First-principles data

We ran HSE06 + spin-orbit coupling on valence-band holes in monoclinic NbOI$_2$ [#5] and found that its Seebeck coefficient at 300 K (doping 1e+18 per cm³) is 605 μV/K, its Seebeck coefficient at 300 K (doping 1e+19 per cm³) is 409 μV/K, its Seebeck coefficient at 300 K (doping 1e+20 per cm³) is 226 μV/K and its Seebeck coefficient at 300 K (doping 1e+21 per cm³) is 90 μV/K.
When hole carriers in ScTaIr₂Sb₂ [Pmn2₁] is calculated with HSE06 + spin-orbit coupling, the Seebeck coefficient at 300 K (doping 1e+18 per cm³) is 480 μV/K, the Seebeck coefficient at 300 K (doping 1e+19 per cm³) is 286 μV/K, the Seebeck coefficient at 300 K (doping 1e+20 per cm³) is 114 μV/K and the Seebeck coefficient at 300 K (doping 1e+21 per cm³) is 27 μV/K.
We ran r²SCAN + spin-orbit coupling on valence-band holes in monoclinic SnBaO$_2$ [#14] and found that its Seebeck coefficient at 300 K (doping 1e+18 per cm³) is 556 μV/K, its Seebeck coefficient at 300 K (doping 1e+19 per cm³) is 359 μV/K, its Seebeck coefficient at 300 K (doping 1e+20 per cm³) is 169 μV/K and its Seebeck coefficient at 300 K (doping 1e+21 per cm³) is 43 μV/K.
We ran r²SCAN + spin-orbit coupling on negative charge carriers (e⁻) in orthorhombic TiP$_2$ [#62] (remark: The undoped crystal's own electrons and holes change the coefficient by 10 μV/K or more up to 10²¹ per cm³ at 300 K, up to 10²¹ at 600 K and up to 10²¹ at 900 K, and the second set's often at heavier doping and lower temperature too. Those values hang on the overlap, and on giving electrons and holes the same relaxation time. r2SCAN can close a real gap) and found that its Seebeck coefficient at 300 K (doping 1e+18 per cm³) is -5 μV/K and its Seebeck coefficient at 300 K (doping 1e+21 per cm³) is -27 μV/K.
We ran r²SCAN + spin-orbit coupling on negative charge carriers (e⁻) in trigonal BiI$_3$ [#162] and found that its Seebeck coefficient at 300 K (doping 1e+18 per cm³) is -368 μV/K, its Seebeck coefficient at 300 K (doping 1e+19 per cm³) is -183 μV/K, its Seebeck coefficient at 300 K (doping 1e+20 per cm³) is -60 μV/K and its Seebeck coefficient at 300 K (doping 1e+21 per cm³) is -30 μV/K.
We ran HSE06 + spin-orbit coupling on holes in CdI2-type SiS2 [P-3m1] and found that its Seebeck coefficient at 300 K (doping 1e+18 per cm³) is 668 μV/K, its Seebeck coefficient at 300 K (doping 1e+19 per cm³) is 470 μV/K, its Seebeck coefficient at 300 K (doping 1e+20 per cm³) is 276 μV/K and its Seebeck coefficient at 300 K (doping 1e+21 per cm³) is 103 μV/K.
When valence-band holes in monoclinic Nb$_2$TiO$_7$ [#8] is calculated with r²SCAN + spin-orbit coupling (remark: The holes are so heavy that they may hop rather than move in bands, which the calculation assumes), the Seebeck coefficient at 300 K (doping 1e+18 per cm³) is 782 μV/K, the Seebeck coefficient at 300 K (doping 1e+19 per cm³) is 583 μV/K, the Seebeck coefficient at 300 K (doping 1e+20 per cm³) is 384 μV/K and the Seebeck coefficient at 300 K (doping 1e+21 per cm³) is 177 μV/K.
When electrons in Li3SmBi2 [P-3m1] is calculated with HSE, the Seebeck coefficient at 300 K (doping 1e+18 per cm³) is -8 μV/K, the Seebeck coefficient at 300 K (doping 1e+19 per cm³) is -58 μV/K, the Seebeck coefficient at 300 K (doping 1e+20 per cm³) is -105 μV/K and the Seebeck coefficient at 300 K (doping 1e+21 per cm³) is -45 μV/K.
When valence-band holes in perovskite ZnNaF$_3$ is calculated with r²SCAN + spin-orbit coupling, the Seebeck coefficient at 300 K (doping 1e+18 per cm³) is 746 μV/K, the Seebeck coefficient at 300 K (doping 1e+19 per cm³) is 547 μV/K, the Seebeck coefficient at 300 K (doping 1e+20 per cm³) is 350 μV/K and the Seebeck coefficient at 300 K (doping 1e+21 per cm³) is 158 μV/K.
We ran HSE06 + spin-orbit coupling on holes in W2SeS3 [P-6m2] and found that its Seebeck coefficient at 300 K (doping 1e+18 per cm³) is 411 μV/K, its Seebeck coefficient at 300 K (doping 1e+19 per cm³) is 213 μV/K and its Seebeck coefficient at 300 K (doping 1e+20 per cm³) is 50 μV/K.
We ran r²SCAN + spin-orbit coupling on valence-band holes in scheelite-type VSmO$_4$ and found that its Seebeck coefficient at 300 K (doping 1e+18 per cm³) is 738 μV/K, its Seebeck coefficient at 300 K (doping 1e+19 per cm³) is 540 μV/K, its Seebeck coefficient at 300 K (doping 1e+20 per cm³) is 344 μV/K and its Seebeck coefficient at 300 K (doping 1e+21 per cm³) is 163 μV/K.